| Crystal | Space group | System | Functional | Remark | Result | expt. |
|---|---|---|---|---|---|---|
| KB$_2$TaO$_6$ | R$\bar{3}$, no. 148 | - | TASK | doubtful | hole mass (harmonic mean over directions) 4.047 m_e | - |
| mercury telluride Hg$_{13}$Te$_2$ | P$\bar{3}$m1, no. 164 | - | r2SCAN+rVV10 | - | shear modulus 3 GPa; Young's modulus 9 GPa | - |
| Cu$_2$Ge$_{0.467}$Sn$_{0.533}$Te$_3$ | Imm2, no. 44 | statistically disordered mixed crystal | r2SCAN+rVV10 | - | formation energy -0.12 eV per atom | - |
| BaRh$_4$Sn$_6$ intermetallic | I$\bar{4}$2m, no. 121 | - | r2SCAN | - | absorption of a small sphere in water (400 to 700 nm) 11 μm²/μm³; absorption of a small sphere in water (700 to 1350 nm) 3.4 μm²/μm³ | - |
| BeCdZn2S4 | R3m | +1.5% biaxial strain in the (0001) plane | optB88-vdW | - | computed smallest direct gap 1.738 eV | - |
| P63/mmc VP(10-10) on F-43m CdSe(110), fit 2 | - | - | r2SCAN+rVV10 | this method failed a lab check: work of separation | work of separation 0.974 J/m² | - |
| 2H-MoS2 | P63/mmc | Se on S's site next to a vacancy of Mo | HSE06 | - | net spin moment (charge 0) 2 μB; net spin moment (charge -1) 1 μB; net spin moment (charge -2) 0 μB | - |
| NaYCoCl6 | P-31c | - | r2SCAN+U+rVV10 | - | mean Bader basin volume (Na) 9.3 Å³; mean Bader basin volume (Y) 13.9 Å³; mean Bader basin volume (Co) 10.6 Å³; mean Bader basin volume (Cl) 31.1 Å³ | - |
| In$_3$NAsSb | P3m1, no. 156 | +0.5% uniaxial strain parallel to [1$\bar{1}$00] | HSE06 | - | computed band gap 0.00 eV | - |
| C$_6$H$_{16}$O$_{14}$ | P$\bar{1}$, no. 2 | at a pressure of 4 GPa | r2SCAN+D3(BJ) | - | computed band gap 5.87 eV | - |
| AgNbMoO6 | P-31c | - | r2SCAN shifted to the HSE06 gap | - | refractive index at 589 nm (across c) 3.00; refractive index at 589 nm (along c) 3.01 | - |
| FeCrO3 | R-3 | - | r2SCAN+U | - | shear modulus 103 GPa; Young's modulus 267 GPa; Poisson ratio 0.30; density 5.21 g/cm³; hydrostatic bulk modulus 221 GPa; universal anisotropy index 0.06 | FeCrO3 (R-3c): density 5 g/cm³ |
| Ca2HfSnO6 | P21/c | - | r2SCAN | - | bulk modulus 169 GPa | - |
| manganese tantalum telluride MnTaTe$_4$ | C2/m, no. 12 | - | r2SCAN+rVV10 | - | mean Bader charge (Mn) 0.90 e; mean Bader charge (Ta) 1.42 e; mean Bader charge (Te) -0.58 e | - |
| barium magnesium platinum oxide BaMgPt$_2$O$_6$ | C222$_1$, no. 20 | (001) surface | r2SCAN | - | surface ionization energy 2.23 eV | - |
| Ba$_7$Nb(BO$_3$)$_6$ | R$\bar{3}$, no. 148 | at T = 300 K | r2SCAN | - | lattice thermal conductivity 1.0 W/(m K); isotopically pure lattice thermal conductivity 1.0 W/(m K); lattice thermal conductivity in 100 nm grains 0.94 W/(m K); lattice thermal diffusivity 0.54 mm²/s; isochoric heat capacity 1.95 MJ/(m³ K); heat capacity weighted anharmonic linewidth percent of frequency 4.0 | - |
| scandium iridium platinum germanide Sc$_2$IrPt$_3$Ge$_4$ | P$\bar{4}$m2, no. 115 | 193Ir Mössbauer spectrum | r2SCAN | - | isomer shift against Ir metal (Ir) -0.64 mm/s | - |
| monolayer WSi2N4 on PtTe2 | - | - | r2SCAN+rVV10 | - | unrelaxed work of separation 0.274 J/m²; spacing 3.542 Å; work function of the contact 4.419 eV; change of vacuum level on adding the sheet -0.184 eV | - |
| CaPt5Sb | R-3 | - | r2SCAN | - | interband ε2 (0.5 eV) 73; interband ε2 (0.75 eV) 54; interband ε2 (1 eV) 46; interband ε2 (1.25 eV) 36; interband ε2 (1.5 eV) 33; interband ε2 (2 eV) 25 | - |
| CaCu$_2$Ga$_3$ intermetallic | P6/mmm, no. 191 | - | r2SCAN | - | resistivity times mean free path along worst axis 13.6 ×10⁻¹⁶ Ω m² | - |
| Ti2C | P-3m1 | - | HSE06 | - | computed band gap 0.00 eV | - |
| ordered W$_{0.75}$Mo$_{0.25}$ | Cmmm, no. 65 | - | PBEsol | - | lowest optical phonon at the zone centre (negative if imaginary) 97.42 cm⁻¹ | - |
| GdZnAsO | P4/nmm, no. 129 | - | Boltzmann equation in r2SCAN | without scattering by spins | ratio of the best direction's lattice thermal conductivity to the worst's at 300 K by the Boltzmann equation in r2SCAN 2.80; lattice thermal conductivity in its worst direction at 300 K by the Boltzmann equation in r2SCAN 2.76 W/(m K); mean lattice thermal conductivity at 300 K by the Boltzmann equation in r2SCAN 6.07 W/(m K) | - |
| VMo$_3$Cu$_4$Al$_4$ intermetallic | I4mm, no. 107 | at a pressure of 8 GPa | HSE06 | - | density of states within about 0.4 eV of the Fermi level 0.319 states/eV per atom | - |